Calculated properties

| Crystal | Space group | System | Method | Remark | Average volume per atom [Å3/atom] |
|---|---|---|---|---|---|
| YMoO3 | No. 62 | under uniaxial strain of +1.2% in the [001] direction | CHGNet 0.3.0 (machine-learned potential) | not the ground state | 13.0 |